First-principles data

[r2SCAN] TaMoN [P4/nmm], molybdenum–tantalum anti-site defect pair, charge: 0: antisite pair formation energy (nearby sites) = 1.56 eV
[r2SCAN] Ba3Nb16O23 [Cmmm], barium–niobium anti-site defect pair, charge: 0 (remark: ends as another defect, in which an exchanged atom lies far from the site that it was given): antisite pair formation energy (nearby sites) = 7.02 eV